Calculated properties

compound	symmetry	system	theory	remark	result
Ba4SrAu	P21/m, No. 11	-	r2SCAN	-	field gradient Vzz (Sr) 1.53 ×10²¹ V/m²; field gradient's asymmetry (Sr) 0.89; quadrupole coupling size (Sr) 11.3 MHz; highest NQR line (Sr) 1.76 MHz
Ce6TiSi2S14	P3, No. 143	-	r2SCAN shifted to the HSE06 gap	-	computed onset above band gap 0.12 eV; onset of direct absorption at 10 per μm 1.34 eV; direct absorption at 589 nm 5.2 per μm; efficiency of an ideal solar cell 0.5 μm thick by direct absorption 28.7 %
Ga2AlN2P	Imm2, No. 44	+1.6% biaxial strain in the (001) plane	r2SCAN	-	computed smallest direct gap 0.776 eV
TlNbTeO6	Ima2	-	r2SCAN shifted to the HSE06 gap	-	refractive index at long wavelengths 2.04; electronic permittivity 4.16; refractive index at 589 nm 2.10; birefringence at long wavelengths 0.072; birefringence at 589 nm 0.081; Abbe number 26
C6H16Ag2Br4N2	P21/c, No. 14	-	r2SCAN+rVV10	-	formation energy -0.31 eV per atom
MgLa2SiO6	R-3, No. 148	-2.4% biaxial strain in the (0001) plane	HSE06	-	electron effective mass 0.56 electron masses
YOF	Fm-3m, No. 225	temperature: 300	Boltzmann equation in PET-MAD, on a structure that the potential relaxed and DFT didn't	-	mean lattice thermal conductivity at 300 K by the Boltzmann equation in a learned potential 5.31 W/(m K); lattice thermal conductivity in its best direction at 300 K by the Boltzmann equation in a learned potential 5.31 W/(m K); lattice thermal conductivity in its worst direction at 300 K by the Boltzmann equation in a learned potential 5.31 W/(m K); ratio of the best direction's lattice thermal conductivity to the worst's at 300 K by the Boltzmann equation in a learned potential 1.00; mean lattice thermal conductivity with one isotope of each element at 300 K by the Boltzmann equation in a learned potential 5.31 W/(m K); mean width of the phonons, as a share of their frequency, at 300 K by the Boltzmann equation in a learned potential 3.03 %
Na3Ce2VSe6	C2/m, No. 12	-	HSE06	-	computed band gap 1.76 eV
LiC2HO2(010)	P-1, No. 2	9.4 Å film	LDA	-	surface electron affinity 3.50 eV
RbBrCl	I4/mmm, No. 139	-	r2SCAN+rVV10 shifted to the HSE06 gap	-	refractive index at long wavelengths 1.93; electronic permittivity 3.71; refractive index at 589 nm 2.10; birefringence at long wavelengths 0.929; birefringence at 589 nm 1.288; onset of direct absorption at 1 per μm 3.32 eV
NaGd(SO4)2·H2O	P3221, No. 154	-	r2SCAN	-	other spins edge below the valence band top 0.02 eV; other spins edge above the conduction band bottom 1.90 eV
Ba24HgHf5O34(O2)	P1, No. 1	(2-10) surface plane	r2SCAN	-	surface energy 0.63 J/m²
GdSiO	R-3m, No. 166	-	HSE06	-	computed band gap 1.09 eV
Ni(111)/single-layer MoSSe (Se side down)	-	-	r2SCAN+rVV10 with HSE06 band edges	this method failed a lab check: a barrier's change between two contacts, against spectra	electron barrier 0.926 eV; hole barrier 1.021 eV
amorphous Fe–B–P alloy (65 at.% Fe, 22 at.% B and 13 at.% P)	-	-	r2SCAN	a learned potential made the glass	density 6.864 g/cm³; mean coordination 11.64; mean bond length 2.429 Å; formation energy -0.091 eV/atom
cristobalite-type BPO4	-	valence-band holes	HSE06 + spin-orbit coupling	-	Seebeck coefficient at 300 K (doping 1e+18 per cm³) 819 μV/K; Seebeck coefficient at 300 K (doping 1e+19 per cm³) 621 μV/K; Seebeck coefficient at 300 K (doping 1e+20 per cm³) 423 μV/K; Seebeck coefficient at 300 K (doping 1e+21 per cm³) 231 μV/K